Simulation summary

Within r2SCAN, tetragonal NbPt6Y (P4/mmm) is found to have a G-modulus of 99.6 GPa, a Young's modulus E of 260 GPa, a ν of 0.30, a density of 17.1 g/cm³, a bulk modulus under hydrostatic loading of 221 GPa and a Ranganathan–Ostoja-Starzewski anisotropy index of 0.14. tetragonal Bi2ClO4Tm (P4/mmm) was studied in r2SCAN + spin-orbit coupling, where its a-axis Seebeck coefficient α_a (undoped, T = 900 K) equals -671 μV K⁻¹ and its intrinsic Seebeck coefficient along the c axis at 900 K equals -508 μV K⁻¹.